Simulation summary

1. Ir$_{3}$Zr$_{2}$Sc [P4/mmm]: r2SCAN meta-GGA atomic volume 17.5 A^3/atom